DFT results

r2SCAN+rVV10 gives CsNaO in P4/nmm, #129 a ρ of 4.65 g/cc, a signed distance to the hull of all other phases (positive above) of -1 meV/atom and a cohesion energy of 2.88 eV/atom.
r2SCAN+rVV10 predicts that copper(III) oxide in Fdd2, #43 has a ρ of 6.05 g/cc, a signed distance to the hull of all other phases (positive above) of 67 meV/atom and a cohesion energy of 3.96 eV/atom.